Simulation summary

crystal & space group & method & remark & result \\
\hline
monoclinic AgGeTeO$_6$ & C2/c, #15 & r2SCAN shifted to the HSE06 gap & - & calculated optical absorption onset relative to E$_g$ 0.09 eV; direct-transition absorption onset at α = 10 × 10⁴ cm⁻¹ 2.25 eV; α at 589 nm (direct transitions only) 0.00 per μm; η$_{max}$ of an ideal 0.5 μm thick solar cell (direct transitions only) 18.4 % \\
orthorhombic MnThTe$_3$ & Cmcm, #63 & r2SCAN+rVV10 shifted to the HSE06 gap & - & calculated optical absorption onset relative to E$_g$ 0.87 eV; direct-transition absorption onset at α = 10 × 10⁴ cm⁻¹ 2.00 eV; α at 589 nm (direct transitions only) 14 per μm; η$_{max}$ of an ideal 0.5 μm thick solar cell (direct transitions only) 10.5 % \\
SrZnSb & C2/m & r2SCAN+rVV10 shifted to the HSE06 gap & - & calculated optical absorption onset relative to E$_g$ 0.29 eV; direct-transition absorption onset at α = 10 × 10⁴ cm⁻¹ 1.71 eV; α at 589 nm (direct transitions only) 27 per μm; η$_{max}$ of an ideal 0.5 μm thick solar cell (direct transitions only) 19.1 % \\
triclinic HgZn$_2$PuO$_6$ & P1, #1 & r2SCAN shifted to the HSE06 gap & - & calculated optical absorption onset relative to E$_g$ 0.10 eV; direct-transition absorption onset at α = 10 × 10⁴ cm⁻¹ 3.22 eV; α at 589 nm (direct transitions only) 0.00 per μm; η$_{max}$ of an ideal 0.5 μm thick solar cell (direct transitions only) 10.6 % \\
AgIn2SbTe2 & Cmc21 & r2SCAN+rVV10 shifted to the HSE06 gap & - & calculated optical absorption onset relative to E$_g$ 0.10 eV; direct-transition absorption onset at α = 10 × 10⁴ cm⁻¹ 1.45 eV; α at 589 nm (direct transitions only) 26 per μm; η$_{max}$ of an ideal 0.5 μm thick solar cell (direct transitions only) 12.5 % \\
monoclinic MgZn$_4$Co$_6$O$_{16}$ & Cm, #8 & r2SCAN+U shifted to the HSE06 gap & - & calculated optical absorption onset relative to E$_g$ 0.29 eV; direct-transition absorption onset at α = 10 × 10⁴ cm⁻¹ 2.39 eV; α at 589 nm (direct transitions only) 2.3 per μm; η$_{max}$ of an ideal 0.5 μm thick solar cell (direct transitions only) 22.4 % \\
Nb2OTe4Cl10 & P-1 & r2SCAN+rVV10 shifted to the HSE06 gap & - & calculated optical absorption onset relative to E$_g$ 0.16 eV; direct-transition absorption onset at α = 10 × 10⁴ cm⁻¹ 1.70 eV; η$_{max}$ of an ideal 0.5 μm thick solar cell (direct transitions only) 26.3 % \\
orthorhombic SrZnMnSe$_3$ & Cmcm, #63 & r2SCAN shifted to the HSE06 gap & - & calculated optical absorption onset relative to E$_g$ 0.57 eV; direct-transition absorption onset at α = 10 × 10⁴ cm⁻¹ 3.73 eV; α at 589 nm (direct transitions only) 0.00 per μm; η$_{max}$ of an ideal 0.5 μm thick solar cell (direct transitions only) 2.4 % \\
monoclinic BaSrGaGeN & P2$_1$/m, #11 & r2SCAN+rVV10 shifted to the HSE06 gap & - & calculated optical absorption onset relative to E$_g$ 0.64 eV; direct-transition absorption onset at α = 10 × 10⁴ cm⁻¹ 1.27 eV; α at 589 nm (direct transitions only) 23 per μm; η$_{max}$ of an ideal 0.5 μm thick solar cell (direct transitions only) 5.4 % \\
RhSbSe3 & Pnma & r2SCAN shifted to the HSE06 gap & - & calculated optical absorption onset relative to E$_g$ 0.50 eV; direct-transition absorption onset at α = 10 × 10⁴ cm⁻¹ 1.61 eV; α at 589 nm (direct transitions only) 47 per μm; η$_{max}$ of an ideal 0.5 μm thick solar cell (direct transitions only) 20.0 % \\
tetragonal Pb$_4$Te$_3$S & P4/mmm, #123 & r2SCAN+rVV10 shifted to the HSE06 gap & - & calculated optical absorption onset relative to E$_g$ 0.54 eV; direct-transition absorption onset at α = 10 × 10⁴ cm⁻¹ 1.64 eV; α at 589 nm (direct transitions only) 50 per μm; η$_{max}$ of an ideal 0.5 μm thick solar cell (direct transitions only) 12.1 % \\
TlCoZrSe3 & P21/m & r2SCAN+rVV10 shifted to the HSE06 gap & - & calculated optical absorption onset relative to E$_g$ 0.15 eV; direct-transition absorption onset at α = 10 × 10⁴ cm⁻¹ 1.71 eV; α at 589 nm (direct transitions only) 14 per μm; η$_{max}$ of an ideal 0.5 μm thick solar cell (direct transitions only) 27.8 % \\
trigonal PbMnPtO$_6$ & P$\bar{3}$1c, #163 & r2SCAN shifted to the HSE06 gap & - & calculated optical absorption onset relative to E$_g$ 0.10 eV; direct-transition absorption onset at α = 10 × 10⁴ cm⁻¹ 1.55 eV; α at 589 nm (direct transitions only) 24 per μm; η$_{max}$ of an ideal 0.5 μm thick solar cell (direct transitions only) 29.3 % \\
monoclinic gallium sesquiselenide & - & r2SCAN shifted to the HSE06 gap & - & calculated optical absorption onset relative to E$_g$ 0.15 eV; direct-transition absorption onset at α = 10 × 10⁴ cm⁻¹ 2.91 eV; α at 589 nm (direct transitions only) 0.00 per μm; η$_{max}$ of an ideal 0.5 μm thick solar cell (direct transitions only) 16.5 % \\
rhombohedral Na$_3$Cr$_3$SnSe$_8$ & R$\bar{3}$m, #166 & r2SCAN shifted to the HSE06 gap & - & calculated optical absorption onset relative to E$_g$ 0.24 eV; direct-transition absorption onset at α = 10 × 10⁴ cm⁻¹ 2.25 eV; α at 589 nm (direct transitions only) 4.1 per μm; η$_{max}$ of an ideal 0.5 μm thick solar cell (direct transitions only) 13.8 % \\
monoclinic Ag$_3$SF & C2/m, #12 & r2SCAN shifted to the HSE06 gap & - & calculated optical absorption onset relative to E$_g$ 0.07 eV; direct-transition absorption onset at α = 10 × 10⁴ cm⁻¹ 2.38 eV; α at 589 nm (direct transitions only) 6.2 per μm; η$_{max}$ of an ideal 0.5 μm thick solar cell (direct transitions only) 18.6 % \\
KAg2TaSe4 & Ama2 & r2SCAN+rVV10 shifted to the HSE06 gap & - & calculated optical absorption onset relative to E$_g$ 0.23 eV; direct-transition absorption onset at α = 10 × 10⁴ cm⁻¹ 3.02 eV; α at 589 nm (direct transitions only) 0.00 per μm; η$_{max}$ of an ideal 0.5 μm thick solar cell (direct transitions only) 8.9 % \\
AgInHfTe3 & P21/m & r2SCAN+rVV10 shifted to the HSE06 gap & - & calculated optical absorption onset relative to E$_g$ 0.20 eV; direct-transition absorption onset at α = 10 × 10⁴ cm⁻¹ 1.64 eV; α at 589 nm (direct transitions only) 26 per μm; η$_{max}$ of an ideal 0.5 μm thick solar cell (direct transitions only) 10.9 % \\
Na2LiHgF6 & P1 & r2SCAN shifted to the HSE06 gap & - & calculated optical absorption onset relative to E$_g$ 0.13 eV; direct-transition absorption onset at α = 10 × 10⁴ cm⁻¹ 1.71 eV; α at 589 nm (direct transitions only) 0.00 per μm; η$_{max}$ of an ideal 0.5 μm thick solar cell (direct transitions only) 17.1 % \\
TbAgSe2 & I41md & r2SCAN shifted to the HSE06 gap & 4f levels left out & calculated optical absorption onset relative to E$_g$ 1.14 eV; direct-transition absorption onset at α = 10 × 10⁴ cm⁻¹ 3.11 eV; α at 589 nm (direct transitions only) 0.00 per μm; η$_{max}$ of an ideal 0.5 μm thick solar cell (direct transitions only) 5.2 % \\
orthorhombic Ti$_2$O$_3$F & Pnnm, #58 & r2SCAN+U shifted to the HSE06 gap & - & calculated optical absorption onset relative to E$_g$ 0.39 eV; direct-transition absorption onset at α = 10 × 10⁴ cm⁻¹ 1.63 eV; α at 589 nm (direct transitions only) 62 per μm; η$_{max}$ of an ideal 0.5 μm thick solar cell (direct transitions only) 21.4 % \\
rhombohedral scandium sesquitelluride & R$\bar{3}$, #148 & r2SCAN shifted to the HSE06 gap+SOC & - & calculated optical absorption onset relative to E$_g$ 0.21 eV; direct-transition absorption onset at α = 10 × 10⁴ cm⁻¹ 1.66 eV; α at 589 nm (direct transitions only) 25 per μm; η$_{max}$ of an ideal 0.5 μm thick solar cell (direct transitions only) 16.4 % \\
rhombohedral Sc$_2$GeBr$_2$ & R$\bar{3}$m, #166 & r2SCAN+rVV10 shifted to the HSE06 gap & - & calculated optical absorption onset relative to E$_g$ 0.74 eV; direct-transition absorption onset at α = 10 × 10⁴ cm⁻¹ 1.07 eV; η$_{max}$ of an ideal 0.5 μm thick solar cell (direct transitions only) 3.6 % \\
orthorhombic La$_2$MnSbO$_7$ & Imma, #74 & r2SCAN+U shifted to the HSE06 gap & - & calculated optical absorption onset relative to E$_g$ 0.75 eV; direct-transition absorption onset at α = 10 × 10⁴ cm⁻¹ 3.41 eV; α at 589 nm (direct transitions only) 0.54 per μm; η$_{max}$ of an ideal 0.5 μm thick solar cell (direct transitions only) 10.5 % \\
monoclinic rubidium indium selenide & C2/c, #15 & r2SCAN+rVV10 shifted to the HSE06 gap & - & calculated optical absorption onset relative to E$_g$ 0.04 eV; direct-transition absorption onset at α = 10 × 10⁴ cm⁻¹ 3.41 eV; α at 589 nm (direct transitions only) 0.00 per μm; η$_{max}$ of an ideal 0.5 μm thick solar cell (direct transitions only) 9.4 % \\
RbURuO6 & Imma & r2SCAN shifted to the HSE06 gap & - & calculated optical absorption onset relative to E$_g$ 0.39 eV; direct-transition absorption onset at α = 10 × 10⁴ cm⁻¹ 2.50 eV; α at 589 nm (direct transitions only) 0.00 per μm; η$_{max}$ of an ideal 0.5 μm thick solar cell (direct transitions only) 14.8 % \\
C7H9AuCl2N & C2/m & r2SCAN+rVV10 shifted to the HSE06 gap & - & calculated optical absorption onset relative to E$_g$ 0.46 eV; direct-transition absorption onset at α = 10 × 10⁴ cm⁻¹ 3.55 eV; α at 589 nm (direct transitions only) 0.00 per μm; η$_{max}$ of an ideal 0.5 μm thick solar cell (direct transitions only) 6.3 % \\
MgCuH3 & Ama2 & r2SCAN shifted to the HSE06 gap & - & calculated optical absorption onset relative to E$_g$ 1.42 eV; direct-transition absorption onset at α = 10 × 10⁴ cm⁻¹ 4.01 eV; α at 589 nm (direct transitions only) 0.00 per μm; η$_{max}$ of an ideal 0.5 μm thick solar cell (direct transitions only) 1.0 % \\
monoclinic Eu(OH)I & C2/m, #12 & r2SCAN shifted to the HSE06 gap & - & calculated optical absorption onset relative to E$_g$ 0.43 eV; direct-transition absorption onset at α = 10 × 10⁴ cm⁻¹ 3.35 eV; α at 589 nm (direct transitions only) 0.00 per μm; η$_{max}$ of an ideal 0.5 μm thick solar cell (direct transitions only) 3.7 % \\
tetragonal LiHg$_2$AlS$_4$ & I$\bar{4}$, #82 & r2SCAN shifted to the HSE06 gap & - & calculated optical absorption onset relative to E$_g$ 0.04 eV; direct-transition absorption onset at α = 10 × 10⁴ cm⁻¹ 3.41 eV; α at 589 nm (direct transitions only) 0.00 per μm; η$_{max}$ of an ideal 0.5 μm thick solar cell (direct transitions only) 12.2 % \\
CsRbSnTeS2 & C2/m & r2SCAN+rVV10 shifted to the HSE06 gap & - & calculated optical absorption onset relative to E$_g$ 0.27 eV; direct-transition absorption onset at α = 10 × 10⁴ cm⁻¹ 3.42 eV; α at 589 nm (direct transitions only) 0.00 per μm; η$_{max}$ of an ideal 0.5 μm thick solar cell (direct transitions only) 6.1 % \\
monoclinic Rb$_2$BaHg$_2$S$_4$ & C2/m, #12 & r2SCAN+rVV10 shifted to the HSE06 gap & - & calculated optical absorption onset relative to E$_g$ 0.05 eV; direct-transition absorption onset at α = 10 × 10⁴ cm⁻¹ 3.02 eV; α at 589 nm (direct transitions only) 0.35 per μm; η$_{max}$ of an ideal 0.5 μm thick solar cell (direct transitions only) 19.1 % \\